First-principles data

r2SCAN+rVV10 with HSE06 band edges gives a Nb₂B₃(010)/Cu₂HgSiS₄(110) Schottky contact (remark: this method failed a lab check: a barrier's change between two metals on one substrate) a Schottky barrier Φn of 0.299 eV and a Schottky barrier Φp of 1.34 eV.
LAK predicts that AlInBi₄Se₈ (P2/m) has a density of states within about 0.4 eV of the Fermi energy of 0.350 states/eV per atom.
r2SCAN predicts that Sc₃Pd₄Cd (R-3m) has a main component Vzz of the EFG tensor at Cd of -0.41 ×10²¹ V/m² and a ηQ(Cd) of 0.00.
r2SCAN predicts that ordered Mg₀.₂₅Zn₀.₇₅S (Pm) (T/K = 300) has a lattice thermal conductivity along the a axis within a single 100 nm grain of 5.5 W/(m·K), a phonon thermal conductivity in the b direction inside one 100 nm grain of 7.3 W/(m·K) and a phonon thermal conductivity in the c direction inside one 100 nm grain of 5.3 W/(m·K).
r2SCAN predicts that NbRhIrPt (Pmmm) has a shear modulus μ of 159 GPa, a modulus of elasticity of 405 GPa, a Poisson ratio (ν) of 0.27, a calculated density of 16.2 g/cm3, a hydrostatic bulk modulus of 297 GPa and a Ranganathan–Ostoja-Starzewski anisotropy index of 0.22.
r2SCAN predicts that inverse spinel NiIn₂S₄ (Imma) has an elastic constant C11 of 127 GPa, an elastic constant C12 of 40.0 GPa, an elastic constant C13 of 66.8 GPa, an elastic constant C22 of 144 GPa, an elastic constant C23 of 71.7 GPa and an elastic constant C33 of 109 GPa.
r2SCAN+rVV10 gives Tl6SeI4 (P4/mnc) a mass-specific isochoric heat capacity at 298 K of 0.150 J/(g K).
WC gives LaHfBiO₆ (P312) a cell volume per atom of 15 Å3/atom.
r2SCAN gives Hf4PdZn3 (P4/mmm) a magnetic moment on the palladium atom of 0.09 μB.
PBEsol predicts that Na6OPo2 (P-3m1) has a cell volume per atom of 24 Å3/atom.
r2SCAN predicts that Y₂Ag₂Te₃Se (Cm) (remark: signs depend on the cell's orientation) has a SHG tensor component d11 of -40.6 pm/V, a SHG tensor component d33 of 35.5 pm/V, a SHG tensor component d12 of -14.0 pm/V, a SHG tensor component d13 of 12.0 pm/V, a SHG tensor component d31 of 9.02 pm/V and a SHG tensor component d32 of 6.70 pm/V.
r2SCAN+rVV10 gives the LaYO₃(001)/GaSb(110) interface a work of separation per unit area of 1.38 J/m², a minimum interfacial distance of 1.92 Å and an interface dipole of -1.84 eV.
PET-OMAD-S (machine-learned potential) predicts that Al₅GaP₅As (P1) has a longitudinal wave speed cL in a polycrystal of 6.818 km s⁻¹, a polycrystalline shear wave velocity of 3.793 km s⁻¹ and a θD from the mean sound velocity of 457.4 K.
r2SCAN+U+rVV10 predicts that VMoO₅ (P4/n) has a calculated density of 4.25 g/cm3 and an energy above the lowest-energy combination of other phases of 21 meV atom⁻¹.
r2SCAN+rVV10 gives the (211) surface of La4Bi3 (I-43d) (ending in half a plane of La over La and Bi) a surface energy averaged over both terminations of 0.95 J/m² and a directionally averaged mean tensile surface stress f of 0.4 N/m.
r2SCAN gives TaCoRhCu (Pmmm) a real part of the dielectric function at 633 nm of 12 and a dielectric loss factor ε″ at 633 nm wavelength of 41.
HSE06 + SOC predicts that holes in La2O2(CO3) (C2/c) has a Seebeck coefficient (1e+18 cm⁻³ doping, 300 K) of 658 uV/K, a Seebeck coefficient (1e+19 cm⁻³ doping, 300 K) of 460 uV/K, a Seebeck coefficient (1e+20 cm⁻³ doping, 300 K) of 265 uV/K and a Seebeck coefficient (1e+21 cm⁻³ doping, 300 K) of 91 uV/K.
r2SCAN+rVV10 gives VP (P63/mmc) a largest site-resolved magnetic moment of 1.30 μB, a volume magnetization μ0M of 0.00 T, an abs((N_↑ − N_↓)/(N_↑ + N_↓)) at EF of 0.00 % and an energy of the lowest non-ferromagnetic order relative to the ferromagnetic state of -66.8 meV per magnetic atom.
r2SCAN predicts that Ca₅Pd₄Au (P4/mmm) has an electronic DOS at the Fermi energy of 0.35 per eV per atom.
r2SCAN+U predicts that YMn₂AlO₂(BO₃)₂ (Pc) has an energy offset ΔE to the next same-spin valence band of 0.00 eV.
rVV10 predicts that a 2D slab of TiHfTaSe₆ (Cm) (2-layer-thick film) has a cleavage energy Ecl of 0.5 J/m².
phonons at Γ and the response to a field (r2SCAN) predicts that BaCu₂O₄ (Cmmm) (temperature: 900, bands: hse06, carriers: electrons, doping: 19) has a static relative permittivity supplied to AMSET of 8.9 and an effective polar optical phonon energy of 30 meV.
PBEsol gives Mn₆Al₂O (P-3m1) a magnetic moment of 1.0 μ_B/atom.
r2SCAN + SOC gives BaSbS₂F (P4/nmm) an energy separation of the spin-split valence bands of 0.00 meV, a valence-band spin-splitting strength αv of 0.00 eV Å, a spin splitting of the conduction band of 0.00 meV and a conduction band spin splitting parameter αc of 0.00 eV Å.